[DFT (r2SCAN)] rhombohedral Rb2Au6SnPb (R3m): volume of the unit cell (hexagonal axes) = 873.5 Å³, number of formula units Z = 3, volume per atom = 29.12 Å³
[DFT (r2SCAN)] monoclinic Ca2Y2Sc2ZrTiO12 (Pc): volume of the unit cell (40 atoms) = 486.0 Å³
[r2SCAN+U] tetragonal Ra2SrMoO6 (I4/m): volume of the unit cell = 326.4 Å³, number of atoms in the cell = 20, volume per atom = 16.32 Å³
[DFT-PBEsol] iron metagermanate clinopyroxene: volume of the unit cell = 440.6 Å³, number of formula units Z = 8, volume per atom = 11.01 Å³
[r2SCAN+U] triclinic Sr7CuW16O48 (P1): volume of the unit cell (72 atoms) = 1032 Å³
[DFT-PBEsol] Pd2RuCoGe2 (P-6m2): volume of the unit cell (6 atoms) = 81.23 Å³
[DFT-PBEsol] orthorhombic AuCuSn2 (Pnnm): volume of the unit cell = 164.1 Å³, number of formula units Z = 2
[r2SCAN+U] monoclinic nickel metavanadate (C2/m): volume of the unit cell = 232.7 Å³, number of atoms in the cell = 18
[rev-vdW-DF2] monoclinic Pb4S2SeTe (Pm): volume of the unit cell = 475.7 Å³, number of formula units Z = 2
[DFT (r2SCAN)] rhombohedral Li3Pd2 (R-3m): volume of the unit cell (hexagonal axes, Z = 3) = 221.1 Å³
[DFT (r2SCAN)] monoclinic Ni2GeSi (P21/m): volume of the unit cell = 100.8 Å³, number of formula units Z = 2
[rev-vdW-DF2] arsenopyrite-type FeSbS: volume of the unit cell = 198.1 Å³, number of formula units Z = 4
[DFT (r2SCAN)] tetragonal CaRhAs (P42/mmc): volume of the unit cell (6 atoms) = 150.4 Å³
[DFT (r2SCAN)] hexagonal In5AgTe3 (P-62m): volume of the unit cell = 271.5 Å³, number of formula units Z = 1
[PET-MAD-S 1.6+D3(BJ) (machine-learned potential)] rhombohedral YZnPO (R-3m): volume of the unit cell (hexagonal axes, 24 atoms) = 387.4 Å³
[r2SCAN+U] ferric phosphate-II: volume of the unit cell (Z = 4) = 259.9 Å³, volume per atom = 10.83 Å³